Computed values

Q: What does r²SCAN+rVV10 give for La3Cu3Sb4 (I-43d)?
A: The volume of the unit cell is 955.2 Å³, the number of formula units Z is 4 and the volume per atom is 23.88 Å³.

Q: What does r2SCAN give for CsTlBr2F2 (P4/mmm)?
A: The volume of the unit cell (Z = 1) is 178.6 Å³ and the volume per atom is 29.77 Å³.

Q: What does PBE give for Tm3CoAl10 (Pmmm)?
A: The volume of the unit cell (Z = 1) is 270.3 Å³.

Task: estimate the r2SCAN result for Ag.
Answer: volume of the unit cell 69.45 Å³ and number of atoms in the cell 4